DFT results

## Cs2AgRhI6 in Fm-3m
DFT-r2SCAN results
unit-cell volume: 1515 Å³
number of formula units Z: 4
volume per atom: 37.87 Å³

## Ag2SeO4 in Fd-3m
DFT-PBEsol results
unit-cell volume: 746.5 Å³
number of formula units Z: 8

## MgInBr3 in Pnma
DFT-PBEsol results
unit-cell volume (20 atoms): 554.2 Å³

## ThGeO4 in I41/a
DFT-r2SCAN results
unit-cell volume: 306.5 Å³
number of formula units Z: 4

## Rb3Cu4Se4 in C2/m
DFT-PBE results
unit-cell volume: 579.3 Å³
number of formula units Z: 2

## NaLi3Nb4O12 in Im-3m
r2SCAN+rVV10 results
unit-cell volume: 485.1 Å³
number of formula units Z: 2
volume per atom: 12.13 Å³

## YIn3Te4 in I422
DFT-r2SCAN results
unit-cell volume: 473.3 Å³
number of atoms in the cell: 16
volume per atom: 29.58 Å³

## Sr2ZnMoN4 in Pmmn
DFT-r2SCAN results
unit-cell volume: 251.8 Å³
number of formula units Z: 2